{"formula": "monoclinic La3SiBi2", "sg": "C2/m", "xc": "DFT (r2SCAN)", "unit-cell volume (24 atoms) [Å³]": 830.9}
{"formula": "tetragonal ZrSiSe (zirconium silicon selenide)", "sg": "P4/nmm", "xc": "DFT (PBEsol)", "unit cell volume (6 atoms) [Å³]": 107.9}
{"formula": "trigonal InGaAlAs3", "sg": "P3m1", "xc": "DFT (PBE)", "unit cell volume [Å³]": 154.9, "number of formula units Z": 1}
{"formula": "trigonal Hg2Sn", "sg": "P-3m1", "xc": "r2SCAN+rVV10", "volume of the conventional unit cell [Å³]": 74.55, "number of formula units Z": 1}